Computed values

Crystal & Symmetry & System & experiment & Method & Remark & Result \\
\hline
Mg3TeO6 & R-3 & holes & - & r2SCAN+SOC & The holes are so heavy that they may hop rather than move in bands, which the calculation assumes & thermopower at room temperature for a doping level of 1e+18 cm⁻³ 781 uV/K; thermopower at room temperature for a doping level of 1e+19 cm⁻³ 583 uV/K; thermopower at room temperature for a doping level of 1e+20 cm⁻³ 385 uV/K; thermopower at room temperature for a doping level of 1e+21 cm⁻³ 187 uV/K \\
triclinic Bi$_{5}$SbS$_{4}$Te$_{5}$ & P1, triclinic & neutral V$_{\mathrm{Bi}}$ (site 2 of 5), 30-atom supercell, elemental reference states & - & rVV10 & doubtful & E$_{f}$ 1.80 eV \\
cubic PtCo$_{4}$Nb & F-43m, cubic & - & - & r2SCAN meta-GGA & - & magnetic polarization J 1.02 T; spin polarization at E$_{F}$ -68 % \\
AuInO2 & P63/mmc & - & - & r2SCAN meta-GGA & - & size of the O NMR quadrupolar coupling C$_{Q}$ 2.91 MHz; highest ν$_{NQR}$(O) 0.873 MHz \\
Ca2Al2O5 & Ima2 & - & density = 3.481 g/cm³ (X-ray density) & r2SCAN+rVV10 & - & volumetric mass density 3.53 g cm⁻³; energy relative to competing phases -4 meV per atom; atomisation energy per atom 6.27 eV atom⁻¹ \\
hexagonal Mg$_{3}$BO$_{3}$F$_{3}$ & P6$_{3}$/m, hexagonal & - & - & GW (G0W0@r2SCAN) & - & calculated E$_{g}$ 9.64 eV \\
LuGe2 & Cmcm & - & - & DFT (PBEsol) & - & rigidity modulus 58 GPa; elastic modulus 142 GPa \\
LaC$_{2}$/H-terminated diamond (110) interface & - & - & - & r2SCAN meta-GGA & - & interface energy per unit area 0.03 J/m2 \\
Y4Nb2Al3C3 & C2/c & - & - & r2SCAN meta-GGA & - & plasma energy ħω_p 2.33 eV; root-mean-square Fermi velocity 3.28 ×10⁵ m/s; ρλ 31.1 ×10⁻¹⁶ Ω m²; lowest plasma frequency ω$_{p}$ 1.38 eV; maximum plasma frequency 2.75 eV; ρ × λ (best axis) 22.8 ×10⁻¹⁶ Ω m² \\
C7H5N5 & P21/m & - & - & r2SCAN+rVV10 & - & m$_{n}$* at 15° to the bc-plane normal 3.4 mₑ; electron effective mass along a direction 15° from [001] 11 mₑ; m$_{e}$*[010] 17 mₑ \\
tetragonal In$_{3}$Cu$_{3}$SiSe$_{8}$ (100) surface & P-4, tetragonal & outermost layer a half layer of CuIn$_{2}$, subsurface 2 Se & - & r2SCAN+rVV10 & - & isotropic part of the surface stress tensor (positive for tension) 0.3 N/m \\
Sn3S4 & C2/m & - & - & HSE06+SOC & - & Seebeck coefficient along the maximum-conductivity direction at zero doping and T = 600 K -274 uV/K; Seebeck coefficient along the maximum-conductivity direction at zero doping and T = 900 K -227 uV/K; Seebeck coefficient S of the undoped material at 600 K along the axis of second-highest conductivity -221 uV/K; Seebeck coefficient S of the undoped material at 900 K along the axis of second-highest conductivity -121 uV/K; intrinsic Seebeck coefficient along the least conductive principal axis at 600 K -140 uV/K; intrinsic Seebeck coefficient along the least conductive principal axis at 900 K -182 uV/K \\
tetragonal AlN & P4/nmm, tetragonal & - & AlN (phase not stated): band gap = 6.2 eV (extrapolated to 0 K, Varshni fit) & GW (G0W0@r2SCAN) & - & calculated E$_{g}$ 5.14 eV \\
orthorhombic GaYS$_{3}$ & Ama2, orthorhombic & N$_{\mathrm{S}}$, 4b position, fractional coordinates 0.25, 0.28, 0.23 & - & r2SCAN+rVV10 with HSE06 band edges & further charges may be stable & E$_{ZPL}$ (electron capture, initial charge 0) 2.10 eV; Franck–Condon relaxation energy on electron trapping by the 0 charge state 0.63 eV; mean phonon energy ħω for electron capture at q = 0 25 meV; lower bound on the HR factor for electron capture at charge 0 24.9; configuration-coordinate crossing-point barrier for electron capture by the 0 charge state 0.85 eV; PL band maximum ħω_max for radiative capture of a CBM electron in charge state 0 1.47 eV \\
monoclinic AlPt$_{2}$Ca$_{2}$ & C2/c, monoclinic & - & - & r2SCAN meta-GGA & - & density of states at the Fermi energy 0.33 per eV per atom \\
orthorhombic Sn$_{4}$CuPdBa$_{2}$ & Amm2, orthorhombic & - & - & r2SCAN meta-GGA & - & unscreened Drude plasma energy 3.91 eV; lowest bare plasma energy over all polarisations 2.99 eV; lowest plasmon energy 11.38 eV; opaque-surface solar absorptance α$_{sol}$ 47 %; light transmittance τ$_{v}$ of a 10 nm layer 35 %; width of the hyperbolic frequency range 0.00 eV \\